Calculations on a sheet of CoMnSe2 in P-4m2 (4 layers) with MVS yield a net magnetic moment of 1.6 μB/atom.

Calculations on a bilayer with In2Se3-oct on top of germanium monohydride with HSE06 with r2SCAN's spin-orbit shift (remark: unreliable, as it has next to no gap) yield a computed lower sheet's gap of 1.952 eV and a computed upper sheet's gap of 1.504 eV.

With BLYP, we obtain for rock-salt HfN in Fm-3m a density of states within about 0.4 eV of the Fermi level of 0.300 states/eV per atom.

With r2SCAN+rVV10, we obtain for a-Ge5S50Sb8Te37 (remark: a learned potential made the glass) a harmonic heat capacity (100 K) of 0.216 J/(g K), a harmonic heat capacity (150 K) of 0.258 J/(g K), a harmonic heat capacity (200 K) of 0.281 J/(g K), a harmonic heat capacity (250 K) of 0.295 J/(g K), a harmonic heat capacity (300 K) of 0.303 J/(g K) and a harmonic heat capacity (400 K) of 0.312 J/(g K).